Simulation summary

1. M'-type YTaO₄, missing oxygen atom: r2SCAN, against HSE06's band edges oxygen-vacancy donor ionization energy (EC − ED) 1.89 eV, acceptor level position above Ev 4.92 eV, depth of the deepest CTL from the closest band edge 1.89 eV